TiWMoO8 (titanium tungsten molybdenum oxide) in P2_1, monoclinic was studied in r2SCAN+rVV10, where its magnetic moment equals 0.00 μB per formula unit.

TaWCo6 intermetallic in P4/mmm, tetragonal was studied in DFT-PBE (remark: doubtful; another spin order may be lower), where its magnetic moment equals 1.09 μB/formula unit.

FrCoFeF6 (francium cobalt iron fluoride) in Imma, orthorhombic was studied in r2SCAN+U, where its magnetic moment equals 2.00 μB per formula unit.

Within DFT-r2SCAN, cobalt disulfide in Pa-3, cubic is found to have a net magnetic moment of 1.00 μB per formula unit.

ZrCrCN in P4/mmm, tetragonal was studied in revTPSS (remark: not the ground state), where its magnetic moment per formula unit equals 2.67 μB.

Ba2NiWO6 in Fm-3m was studied in DFT (LDA) (remark: other calculations of this phase find no net moment), where its net magnetic moment equals 2.0 μB per formula unit.

Within optB88-vdW+SOC, IrCo5 intermetallic in P-62m, hexagonal is found to have a total spin moment of 7.46 μB per formula unit.

Within HSE06+D3, Rb2LiAlAs2 (rubidium lithium aluminum arsenide) in P-4m2, tetragonal is found to have a magnetic moment of 0.00 μB/formula unit.

Mo2W3Te6Cl6 in Cm, monoclinic was studied in r2SCAN+rVV10, where its magnetic moment equals 0.00 μB per formula unit.

Within DFT-r2SCAN, Mn2IrGe (manganese iridium germanide) in P4/mmm, tetragonal is found to have a net magnetic moment of 0.00 μB/formula unit.

Within DFT-r2SCAN, CuMnCr4S8 (copper manganese chromium sulfide) in F-43m, cubic is found to have a magnetic moment of 16.00 μB/formula unit.

NaSrP in Pnma was studied in DFT-r2SCAN, where its magnetic moment equals 0.00 μB per formula unit.